{"formula": "Na4BaTe2", "sg": "Pm", "xc": "r2SCAN+rVV10", "magnetic moment [μB per atom]": 0.00}
{"formula": "r-BN", "case": "(11-20)-oriented surface", "xc": "HSE06, with the vacuum from r2SCAN+rVV10", "surface ionisation energy by HSE06 [eV]": 8.49, "surface electron affinity by HSE06 at the most stable face [eV]": 3.03, "measured": "BN (cubic, F-43m): surface electron affinity = -0.3 eV"}